DFT results

r2SCAN+U predicts that tetragonal manganese dioxide (#84) has a hole effective mass in the ab plane of 5.3 m_0 and a hole mass parallel to the c-axis of 4.7 m_0. r²SCAN gives Zn2PaPuO8 (Cmmm) a hole effective mass along b of 0.73 m_0, a hole mass parallel to the c-axis of 6.0 m_0 and a hole effective mass along the a axis of 12 m_0. r2SCAN+rVV10 gives monoclinic CsCoRhSe3 (#11) a hole effective mass at 12° from the c axis of 1.5 m_0, a hole effective mass along b of 5.9 m_0 and a hole effective mass at 12° from the normal to the bc plane of 7.0 m_0. r2SCAN+rVV10 predicts that rhombohedral Na3CmCl6 (#146) has a hole effective mass in the ab plane of 5.5 m_0 and a hole mass parallel to the c-axis of 3.6 m_0.